{"compound": "Ca₇ZnTa₃₂O₈₈", "space_group": "C2, #5", "method": "DFT (r2SCAN)", "cell volume (256 atoms) [Å³]": 3295}
{"compound": "BaMn₃O₄", "space_group": "P2₁, #4", "method": "r2SCAN+U", "cell volume [Å³]": 253.0, "number of formula units Z": 2}
{"compound": "TaS", "space_group": "P-6m2, #187", "method": "rev-vdW-DF2", "cell volume [Å³]": 30.70, "number of atoms in the cell": 2, "volume per atom [Å³]": 15.35}
{"compound": "NbNiTl", "space_group": "F-43m, #216", "method": "DFT (r2SCAN)", "cell volume [Å³]": 216.2, "number of atoms in the cell": 12, "volume per atom [Å³]": 18.02}
{"compound": "IrCo₂PdSi₄", "space_group": "Pmmm, #47", "method": "DFT (PBEsol)", "cell volume [Å³]": 96.89, "number of formula units Z": 1, "volume per atom [Å³]": 12.11}
{"compound": "InSn", "space_group": "P6₃/mmc, #194", "method": "DFT (PBEsol)", "cell volume [Å³]": 111.9, "number of formula units Z": 2}
{"compound": "Sr₂ZrNbO₆", "space_group": "Fm-3m, #225", "method": "hybrid DFT (HSE06)", "cell volume (Z = 4) [Å³]": 542.6}
{"compound": "EuMn₂Bi₂", "space_group": "P-3m1, #164", "method": "hybrid DFT (HSE06)", "remark": "not the ground state", "cell volume (5 atoms) [Å³]": 154.9, "volume per atom [Å³]": 30.97}
{"compound": "UPu₄O₁₀", "space_group": "I4/m, #87", "method": "DFT (r2SCAN)", "cell volume [Å³]": 395.1, "number of formula units Z": 2}
{"compound": "TiCrMnC", "space_group": "P4/mmm, #123", "method": "DFT (r2SCAN)", "cell volume [Å³]": 191.7, "number of formula units Z": 4}
{"compound": "Ca₂WTeO₈", "space_group": "I-4, #82", "method": "DFT (PBEsol)", "cell volume (24 atoms) [Å³]": 307.8}
{"compound": "Zn₃Pb₂SiP₆", "space_group": "C2, #5", "method": "hybrid DFT (HSE06)", "cell volume (24 atoms) [Å³]": 530.8, "volume per atom [Å³]": 22.12}
{"compound": "SrCaPd₂Ag₂", "space_group": "Imm2, #44", "method": "WC", "cell volume [Å³]": 244.2, "number of formula units Z": 2}
{"compound": "Nb₃Hf₃GeSi₂", "space_group": "P-62m, #189", "method": "DFT (r2SCAN)", "cell volume [Å³]": 160.5, "number of formula units Z": 1}
{"compound": "V2Pd3Au3", "space_group": "Fmmm", "method": "DFT (PBEsol)", "cell volume (32 atoms) [Å³]": 488.5}
{"compound": "LiSrSb", "space_group": "P-6m2, #187", "method": "PBEsol+D3", "cell volume (Z = 1) [Å³]": 82.56, "volume per atom [Å³]": 27.52}